First-principles data

Ba$_2$IrCu [No. 160], biaxially strained by +1.5% in the (0001) plane, cell otherwise fixed / r²SCAN / lowest optical phonon at the zone centre (negative if imaginary): 54.65 cm⁻¹
EuNiSn$_3$ [No. 107] / PET-OMat-S (machine-learned potential) / lowest optical phonon at the zone centre (negative if imaginary): 56.37 cm⁻¹
beryllium selenide (BeSe) [No. 136], -1% strain applied along the [001] axis / GFN1-xTB (tight binding) / lowest optical phonon at the zone centre (negative if imaginary): 56.99 cm⁻¹
InAl$_2$NAs$_2$ [No. 156] / PET-OMat-S (machine-learned potential) / lowest optical phonon at the zone centre (negative if imaginary): 53.10 cm⁻¹
SnPtS$_2$Se$_2$ [No. 12], -0.8% strain applied along the [001] axis / rVV10 / lowest optical phonon at the zone centre (negative if imaginary): 78.28 cm⁻¹
SrB$_2$PtO$_6$ [No. 148], pressure: 4 GPa / r²SCAN / lowest optical phonon at the zone centre (negative if imaginary): 126.0 cm⁻¹ / mean electronic relative permittivity: 4.096 / long-wavelength refractive index (mean over directions): 2.024 / birefringence (extraordinary less ordinary index): -0.346
Mo2IrSi3 [P4/mmm] / GGA-PBEsol / lowest optical phonon at the zone centre (negative if imaginary): 57.94 cm⁻¹
Zr4GaN2S [P-6m2] / SevenNet-0 (machine-learned potential) / lowest optical phonon at the zone centre (negative if imaginary): 58.33 cm⁻¹
CsBe$_4$P$_3$ [No. 123] / GGA-PBEsol / lowest optical phonon at the zone centre (negative if imaginary): 74.34 cm⁻¹
AuGaSe$_2$ [No. 115] / BEEF-vdW / lowest optical phonon at the zone centre (negative if imaginary): -34.90 cm⁻¹
LaYRu$_2$Co$_2$B$_4$ [No. 21], +1.5% strain applied along the [100] axis / HSE / lowest optical phonon at the zone centre (negative if imaginary): 111.0 cm⁻¹
RbO2Cl [Cmcm] / r²SCAN / lowest optical phonon at the zone centre (negative if imaginary): 26.52 cm⁻¹ / mean electronic relative permittivity: 2.453 / long-wavelength refractive index (mean over directions): 1.566